DFT-r2SCAN predicts that tetragonal Hg4MgSTe4 (I-4m2, #119) has a length of lattice vector a of 4.568 angstrom, a c-axis lattice parameter of 31.73 angstrom, a theoretical density of 6.867 g/cm³, an avg. NN distance r_NN of 2.757 angstrom, a min. Hg–1NN distance of 2.636 angstrom and a longest Hg bond length in the first coordination shell of 2.843 angstrom. revPBE+D3 predicts that NaCl-type SrS has a length of lattice vector a of 5.975 angstrom. When it is measured, a = 6.019 Å. DFT-PBEsol gives tetragonal CoFe4Mn4 (I4/mmm, #139) a length of lattice vector a of 8.333 angstrom, a c-axis lattice parameter of 2.770 angstrom, a theoretical density of 8.670 g/cm³ and an avg. NN distance r_NN of 2.387 angstrom. HSE06+D3 predicts that As2SO2 (C2) (+3% biaxial strain in the (001) plane) has a length of lattice vector a of 10.30 angstrom, a b-axis lattice constant of 4.598 angstrom, a c-axis lattice parameter of 5.051 angstrom, a theoretical density of 3.324 g/cm³, an avg. NN distance r_NN of 1.892 angstrom and a min. O–1NN distance of 1.796 angstrom.